Simulation summary

Q: What does r2SCAN+rVV10 give for orthorhombic Ca₂MgSb₂ in Cmc2₁ (at T = 600 K)?
A: The κL is 0.89 W/(m K), the lattice thermal conductivity κ_pure of isotopically pure material is 0.89 W/(m K), the lattice thermal conductivity at a grain size of 100 nm is 0.74 W/(m K), the phononic thermal diffusivity is 0.64 mm²/s, the isochoric heat capacity per unit volume is 1.38 MJ/(m³ K) and the anharmonic linewidth/frequency (heat-capacity-weighted, %) is 6.0.

Q: What does DFT-r2SCAN give for orthorhombic TaNb₆Sb in Amm2?
A: The interband part of Im ε(ω) at a photon energy of 0.5 eV is 100, the interband part of Im ε(ω) at a photon energy of 0.75 eV is 68, the interband part of Im ε(ω) at a photon energy of 1 eV is 58, the interband part of Im ε(ω) at a photon energy of 1.25 eV is 47, the interband part of Im ε(ω) at a photon energy of 1.5 eV is 38 and the interband part of Im ε(ω) at a photon energy of 2 eV is 23.

Q: What does DFT-r2SCAN give for tetragonal Ba₂PdGa₁₀ in I4/mmm?
A: The resistivity–mean free path product along the worst axis is 44.3 ×10⁻¹⁶ Ω m².

Q: What does DFT-r2SCAN give for rhombohedral Mg₃Au₂Al₇ in R3̄m?
A: The bulk elastic modulus is 80 GPa.

Q: What does r2SCAN+U give for monoclinic CaCoGe₂O₆ in C2/c (at T = 300 K)?
A: The frequency below which phonons contribute 50% of κL in 100 nm grains is 86 cm^-1 and the frequency below which phonons contribute 90% of κL in 100 nm grains is 229 cm^-1.

Task: estimate the DFT-r2SCAN result for Li2LaAlO4 in I-42m (remark: doubtful).
Answer: hole effective mass (harmonic mean over directions) 2.846 mₑ

Task: estimate the r2SCAN+rVV10 result for RbNa2CuS2 in I4/mmm.
Answer: average QTAIM charge of Rb 0.80 e, average QTAIM charge of Na 0.83 e, average QTAIM charge of Cu 0.21 e and average QTAIM charge of S -1.34 e

Q: What does DFT-r2SCAN give for cubic Fe₂Pt in Fd3̄m?
A: The reflectance at 450 nm is 57 %, the reflectance at 550 nm is 53 %, the reflectance at 633 nm is 54 % and the reflectance at 650 nm is 55 %.

Q: What does DFT-PBEsol give for monoclinic Sr₂CPNIBr in Pm?
A: The average volume per atom is 28 A^3/atom.

Task: estimate the DFT-r2SCAN result for AlPuF6 in Fm-3m.
Answer: conduction-band effective mass 42.00 mₑ

Q: What does DFT-r2SCAN give for KBiF6 in Ia-3?
A: The K 3p PDOS per atom integrated over occupied states is 6.0, the potassium 3p band centre (filled states only, valence band top at zero) is -8.39 eV, the Bi 6s PDOS per atom integrated over occupied states is 0.9, the bismuth 6s band centre (filled states only, valence band top at zero) is -7.21 eV, the Bi 6p PDOS per atom integrated over occupied states is 0.8 and the bismuth 6p band centre (filled states only, valence band top at zero) is -2.85 eV.

Q: What does r2SCAN+rVV10 give for monoclinic Ca₂ScHfSb₄ in P2/m?
A: The Fermi-level density of states g(EF) in the presence of SOC is 0.26 per eV per atom.

Q: What does DFT-r2SCAN give for tetragonal Ti₅CrSb₂ in I4/mcm?
A: The resistivity–mean free path product along the worst axis is 37.1 ×10⁻¹⁶ Ω m².

Q: What does r2SCAN+rVV10 give for monoclinic SiS₂ in P2₁/c (at T = 300 K)?
A: The cubic force at classical thermal amplitudes (% of harmonic) is 15, the 4ph percentage of the scattering rate of heat-carrying modes is 10 and the percentage of κ_lat carried by phonon coherences is 2.

Task: estimate the DFT-r2SCAN result for rhombohedral LaPt₂In in R3̄m.
Answer: reflectance at 450 nm 45 %, reflectance at 550 nm 48 %, reflectance at 633 nm 51 % and reflectance at 650 nm 53 %

Task: estimate the DFT-r2SCAN result for tetragonal PdSbO₄ in I4₁md.
Answer: total magnetic moment per atom 0.2 μB/atom

Task: estimate the r2SCAN with HSE06 band edges result for the interface between scandium and 6H-SiC(0001) (remark: this method failed its lab check).
Answer: barrier height ΦBn 1.10 eV and barrier height ΦBp 1.81 eV

Task: estimate the DFT-r2SCAN result for a neutral vanadium vacancy in monoclinic Zn₄V₂O₉ in P2₁ (lattice site 2a (0.47 0.68 0.97), μ_V at the V-rich limit).
Answer: formation energy before relaxation 16.76 eV and total moment difference (final − initial) 1 Bohr magnetons

Task: estimate the DFT-PBEsol result for tetragonal Co₂Ag₂Cu₃ in I4mm.
Answer: formation energy 0.3 eV per atom

Q: What does DFT-HSE06 give for a substitutional Mg impurity at the Zr site paired with a substitutional Cl impurity at the O site in monoclinic ZrO₂ in P2₁/c (remark: the host may rearrange around Cl_O(+3); the host may rearrange around Mg_Zr(+2))?
A: The Eb (isolated defects minus complex) for Fermi level at the host's own trapped hole's level is 1.01 eV.

Q: What does r2SCAN+rVV10 give for the molybdenum monoboride (001) [I4₁/amd]/tin(IV) fluoride (001) [I4/mmm] interface, lattice match 2 (remark: this method failed a lab check: work of separation)?
A: The ideal work of separation is 0.451 J m⁻².

Q: What does r2SCAN+rVV10 with HSE06 band edges give for an AuSn(101̄0) [P6₃/mmc]/barium titanate (100) [P4mm] Schottky contact (remark: this method failed a lab check: a barrier's change between two metals on one substrate)?
A: The barrier height ΦBn is 0.128 eV and the barrier height ΦBp is 3.16 eV.

Q: What does r2SCAN with spin–orbit coupling give for electrons in NaY(BH4)4 in Cmcm?
A: The maximum PF/τ at room temperature is 6.7 ×10¹⁰ W/(m K² s), the maximum PF/τ at 600 K is 16 ×10¹⁰ W/(m K² s) and the maximum PF/τ at 900 K is 23 ×10¹⁰ W/(m K² s).

Task: estimate the DFT-r2SCAN result for the orthorhombic Hf₃B₄(011) surface in Immm (terminated by a half layer of Hf, with Hf and B beneath).
Answer: mean in-plane tensile surface stress 2.5 N/m